Bi₃In₅S₁₂ (space group C2/m), indium-site tin (Sn_In), atomic position 4i: 0.4, 0, 0.01
functional: HSE
trap level E_t − E_v (+/-): 1.58 eV
trap depth E_c − E_t (+/-): 0.50 eV

FeScGaAlN4 (space group P3m1)
functional: r²SCAN
remark: the magnetic order is undecided
net magnetization: 0.0 μB/atom

alpha-Al2O3 (space group R-3c), C on Al's site next to Y on Al's site
functional: r²SCAN
remark: the host may rearrange around C_Al–Y_Al(+3)
trap level E_t − E_v (3+/2+): -0.49 eV

KZn₂(BO₃)Cl₂ (space group R32), oxygen-site nitrogen (N_O), at the defect's most favorable μ limit
functional: r²SCAN with HSE06 band edges
defect formation energy of the 0 charge state for E_F at the valence band edge: 2.23 eV
defect formation energy of the -1 charge state for E_F at the valence band edge: 5.33 eV

Ti3SSe3Te2 (space group P3m1), on the lattice of Hf3SSe3Te2
functional: rev-vdW-DF2
remark: doubtful: the average over energy may be far from the value at the Fermi level itself, and can even change the other way
DOS near E_F (about ±0.2 eV): 0.487 states/eV per atom

Zn₃CoN (space group P4/mmm)
functional: r²SCAN+rVV10
DOS near E_F (about ±0.4 eV): 0.329 states/eV per atom
near-E_F spin polarization: -21.92 %
maximum local spin moment: 0.876 μ_B

HfZrO4 (space group Pc), Ga on Hf's site next to Sc on Hf's site, an ordered alloy
functional: HSE
remark: the host may rearrange around Ga_Hf–Sc_Hf(0)
metastable trap level E_t − E_v (0/-): 1.43 eV
metastable trap depth E_c − E_t (0/-): 4.15 eV

Be₂NpI₈ (space group C2/m)
functional: r²SCAN+rVV10
6d-projected electron count per Np site in the occupied bands: 2.2
5f-projected electron count per Np site in the occupied bands: 4.0
VBM-referenced center of mass of the occupied Np 5f partial DOS: -1.21 eV
5p-projected electron count per I site in the occupied bands: 5.1
VBM-referenced center of mass of the occupied I 5p partial DOS: -1.79 eV

Zr₂PtGa₂ (space group C2/m)
functional: r²SCAN
4d-projected electron count per Zr site in the occupied bands: 2.9
barycentre of the filled part of the Zr 4d band referenced to the Fermi energy: -1.97 eV
5d-projected electron count per Pt site in the occupied bands: 8.8
barycentre of the filled part of the Pt 5d band referenced to the Fermi energy: -4.00 eV
4s-projected electron count per Ga site in the occupied bands: 1.1
barycentre of the filled part of the Ga 4s band referenced to the Fermi energy: -6.90 eV

TaMo₂Mn (space group Immm)
functional: GGA-PBEsol
bulk modulus B: 263 GPa

Ta₃Nb₂Fe (space group Cmmm), (010)-oriented surface, 13.5 Å thick
functional: r²SCAN
remark: doubtful
net magnetization: 0.2 μB/atom

VMoPd (space group P4/nmm)
functional: GGA-PBEsol
formation enthalpy: -0.2 eV per atom

Pb₂TiVO₆ (space group Ima2)
functional: r²SCAN+U
average volume per atom: 13 A^3/atom

ordered Ga₁.₂₅Al₀.₇₅NP (space group Pm)
functional: HSE
calculated E_LUMO − E_HOMO: 0.125 eV

Mg₂PtGe (space group P6₃/mmc)
functional: r²SCAN
bulk modulus B: 99 GPa

baddeleyite-type HfO₂, hafnium-site silver (Ag_Hf)
functional: r²SCAN with HSE06 band edges
trap level E_t − E_v (-/2-): 2.19 eV
trap depth E_c − E_t (-/2-): 3.50 eV
trap level E_t − E_v (2-/3-): 3.02 eV
trap depth E_c − E_t (2-/3-): 2.67 eV

BaTeO₄ (space group P2₁/c), positive charge carriers (holes)
functional: r²SCAN+SOC
highest power factor normalised by the relaxation time at 300 K: 11 ×10¹⁰ W/(m K² s)
highest power factor normalised by the relaxation time at 600 K: 22 ×10¹⁰ W/(m K² s)
highest power factor normalised by the relaxation time at 900 K: 23 ×10¹⁰ W/(m K² s)

TlMnFeCl₆ (space group P312)
functional: r²SCAN+U+rVV10
formation enthalpy: -1.3 eV per atom

Pt₄Ag₃ (space group Cm)
functional: r²SCAN
color coordinate L*: 85
CIELAB red-green coordinate a*: 0.00
b* (CIELAB color): 4
C*: 4

La4NiSb5 (space group P4mm)
functional: r²SCAN+rVV10
mass density: 6.70 g/cm3
decomposition energy (negative if stable): 96 meV per atom
E_coh: 4.75 eV per atom
Fermi-level density of states: 0.55 per eV per atom

LiKMoSe4 (space group I-4)
functional: r²SCAN
remark: without LO-TO splitting
top zone-centre optical mode: 350 cm^-1

Tb₃Dy₂Te₆ (space group C2/m)
functional: r²SCAN
minimum over directions of the r2SCAN phonon-limited resistivity ρ at 300 K: 34.64 μΩ cm

Zr₂TaIn (space group P4/mmm)
functional: r²SCAN
5p-projected electron count per In site in the occupied bands: 2.4
barycentre of the filled part of the In 5p band referenced to the Fermi energy: -2.23 eV

CoGe2 (space group Fm-3m)
functional: isotropic Eliashberg theory in r²SCAN
isotropic Migdal–Eliashberg critical temperature: 1.9 K